{"compound": "monoclinic Sn2TiSe4Te2", "space_group": "C2/m", "method": "optB86b-vdW", "remark": "doubtful: it includes the strain energy of another functional's geometry", "formation energy [eV per atom]": -0.49}
{"compound": "rhombohedral GaNb3(PO4)6", "space_group": "R3", "method": "DFT (r2SCAN)", "bulk over shear modulus": 1.59, "longitudinal sound speed [km/s]": 6.26, "transverse sound speed [km/s]": 3.66, "mean sound speed [km/s]": 4.06, "Debye temperature [K]": 502, "minimum lattice thermal conductivity [W/(m K)]": 1.3}
{"compound": "monoclinic Ba6Au3Ga", "space_group": "P2_1/m", "method": "DFT (r2SCAN)", "nearest neighbours (Ba–Au) [Å]": 3.24, "nearest neighbours (Ba–Ga) [Å]": 3.52}
{"compound": "monoclinic Mn2Se3", "space_group": "C2/m", "method": "DFT (r2SCAN)", "elastic constant (C46) [GPa]": 3.3}
{"compound": "TiV2Se4", "space_group": "C2/m", "method": "DFT (r2SCAN)", "energy above hull [meV/atom]": 28, "cohesive energy [eV/atom]": 4.59, "density [g/cm³]": 5.57}
{"compound": "Nd10S19", "space_group": "P42/n", "system": "self-trapped electron", "method": "DFT (r2SCAN)", "remark": "no self-trapped carrier was found", "trapping energy [eV]": 0.00}
{"compound": "hexagonal ScZnSi", "space_group": "P6_3/mmc", "method": "DFT (r2SCAN)", "unscreened plasma energy of free electrons [eV]": 4.57, "least unscreened plasma energy over polarisations [eV]": 4.07, "lowest plasmon [eV]": 15.76, "sunlight absorbed by an opaque piece [%]": 46, "daylight through a 10 nm film [%]": 23, "width of hyperbolic range [eV]": 0.00}
{"compound": "monoclinic Rb5Np2O8(O2)2", "space_group": "C2/m", "method": "DFT (r2SCAN)", "volume [Å³ per atom]": 19.8}
{"compound": "triclinic Bi4Ta2O11", "space_group": "P-1", "method": "hybrid DFT (HSE06)", "static dielectric constant": 63.3}
{"compound": "orthorhombic AgSbSe", "space_group": "Pmn2_1", "method": "DFT (r2SCAN)", "bulk modulus [GPa]": 57}
{"compound": "orthorhombic ScTi3CoPd11", "space_group": "Amm2", "system": "double counting: fixed, bands: pbesol, kelvin: 300", "method": "PBEsol+DMFT at 300 K with a fixed double counting", "magnetic ions' share of the states at the poorer edge of the gap by DMFT, taken as 0 if there is no gap or a wide band sets it [%]": 0.00}
{"compound": "orthorhombic PtAg3Cu4", "space_group": "Pmm2", "system": "under biaxial strain of +0.5% in the (100) plane", "method": "DFT (r2SCAN)", "longest distance from Pt to its first shell of neighbours [Å]": 2.854, "strain normal to the (100) plane [%]": -0.691}
{"compound": "orthorhombic BaCaMgSbAs", "space_group": "Cmc2_1", "method": "r2SCAN+rVV10", "mean phonon frequency (Ba) [cm-1]": 78, "mean phonon frequency (Ca) [cm-1]": 164, "mean phonon frequency (Mg) [cm-1]": 231, "mean phonon frequency (Sb) [cm-1]": 101, "mean phonon frequency (As) [cm-1]": 130}
{"compound": "rhombohedral RbPd2Se3", "space_group": "R-3m", "method": "r2SCAN+rVV10 shifted to the HSE06 gap", "refractive index at long wavelengths": 3.22, "electronic permittivity": 10.4, "refractive index at 589 nm": 3.01, "birefringence at long wavelengths": 0.762, "birefringence at 589 nm": 0.313, "onset of direct absorption at 1 per μm [eV]": 1.32}
{"compound": "MgGeSb2", "space_group": "I-42d", "system": "O on Sb's site, in the growth that favours it most", "method": "r2SCAN+rVV10 with HSE06 band edges", "formation energy with Fermi level in mid gap [eV]": 2.69}
{"compound": "rhombohedral Cd2HgO3(11-20) surface", "space_group": "R-3m", "system": "5.1 Å thick", "method": "HISS+SOC", "calculated smallest direct gap [eV]": 2.710}